According to r2SCAN, IrBaSi$_3$ (#107) has a cell volume (Z = 2) of 193.9 Å³.

According to r2SCANh, AuAsO$_4$ (#15) has a unit cell volume of 366.5 Å³ and a number of formula units Z of 4.

According to GFN1-xTB (tight binding), SnGe (#186) has a unit cell volume of 113.1 Å³ and a number of formula units Z of 2.

According to r2SCAN+U, FeLiF$_4$ (#71) has a conventional cell volume (Z = 2) of 152.6 Å³ and a volume per atom of 12.72 Å³.

At the r2SCAN level, HgAg$_2$SiS$_3$Te (#8) shows a cell volume (Z = 2) of 388.5 Å³ and a volume per atom of 24.28 Å³.

According to HSE12s+SOC, Al$_3$CuRh$_2$W$_2$ (#99) has a volume of the conventional unit cell of 114.1 Å³ and a number of formula units Z of 1.

According to r2SCAN, MoWS$_6$ (#156) has a cell volume V of 659.3 Å³, a number of formula units Z of 3 and a volume per atom of 27.47 Å³.

At the PET-OMAD-S (machine-learned potential) level, GaAuS$_2$ (#166) shows a unit cell volume (hexagonal axes) of 236.9 Å³ and a number of atoms in the cell of 12.

At the PBE level, orpiment (As$_2$S$_3$) (remark: it relaxed far from the starting structure) shows a volume of the conventional unit cell of 588.0 Å³, a number of formula units Z of 4 and a volume per atom of 29.40 Å³.

At the SevenNet-0 (machine-learned potential) level, wurtzite CdO shows a volume of the unit cell of 68.11 Å³ and a number of atoms in the cell of 4.

According to PBEsol, Pb$_2$AuCa (#129) has a conventional cell volume (8 atoms) of 205.2 Å³.

According to PBE, ordered GaP$_{0.5}$As$_{0.5}$ (#8) has a cell volume of 355.6 Å³, a number of atoms in the cell of 16 and a volume per atom of 22.23 Å³.

According to r2SCAN, Os$_3$LaB$_2$ (#191) has a unit cell volume (Z = 1) of 82.92 Å³.

At the SCAN level, ordered Ba$_{0.5}$Sr$_{0.5}$CaSi (#31) shows a unit-cell volume of 376.1 Å³ and a number of atoms in the cell of 12.

According to PBE, NiCo$_7$Fe$_8$ (#123) has a unit cell volume (Z = 1) of 184.3 Å³.

According to r2SCAN, Ru$_2$Pu$_2$CP$_2$ (#12) has a unit cell volume (Z = 2) of 236.5 Å³.

At the Tersoff (force field) level, zinc-blende BeO shows a volume of the unit cell (8 atoms) of 59.32 Å³.

According to PBEsol, HgSn$_2$SeTe$_2$ (#156) has a volume of the conventional unit cell of 168.2 Å³ and a number of atoms in the cell of 6.

At the r2SCAN+D3(BJ) level, CdLi$_4$N$_2$ (#166) shows a unit-cell volume (hexagonal axes) of 226.8 Å³ and a number of atoms in the cell of 21.

According to HSEsol, In4GeS4 (Pa-3) has a unit cell volume of 1794 Å³ and a number of formula units Z of 8.

According to HSE06, Na2TaBiO6 (R3) has a unit-cell volume (hexagonal axes, 30 atoms) of 369.2 Å³.

At the PBE level, Pt$_4$BaB$_4$ (#87) shows a cell volume (Z = 2) of 258.7 Å³ and a volume per atom of 14.37 Å³.

According to PET-OMat-S (machine-learned potential), CoPdCu4Zn6 (I4/mmm) has a unit-cell volume (24 atoms) of 314.3 Å³.

According to r2SCAN, Cu$_2$CoZr (#139) has a unit-cell volume (Z = 2) of 107.5 Å³.